First-principles data

1. tetragonal SrCuCl4 (space group I4/mcm): r2SCAN meta-GGA cell volume 599.5 Å³, number of formula units Z 4
2. tetragonal Ag2CdGeS4 (space group I-4): r2SCAN meta-GGA volume of the conventional unit cell 369.0 Å³, number of atoms in the cell 16
3. CoBC (space group P-6m2): MACE-MPA-0 (machine-learned potential) unit cell volume (Z = 1) 22.14 Å³
4. orthorhombic B3P2N (space group Cmcm): r²SCAN+rVV10 cell volume V 324.4 Å³, number of atoms in the cell 24
5. LaTiGe (space group P4/nmm): r2SCAN meta-GGA unit cell volume (Z = 2) 142.9 Å³, volume per atom 23.81 Å³
6. Ge2Sn2Si3C (space group Amm2): r²SCAN+SOC unit cell volume 343.7 Å³, number of atoms in the cell 16
7. orthorhombic CO2 (space group Pbcn): SevenNet-l3i5+D3(BJ) (machine-learned potential) cell volume (12 atoms) 172.5 Å³, volume per atom 14.37 Å³
8. cubic Li2CdGe (space group Fm-3m): r²SCAN+D4 volume of the conventional unit cell 256.5 Å³, number of atoms in the cell 16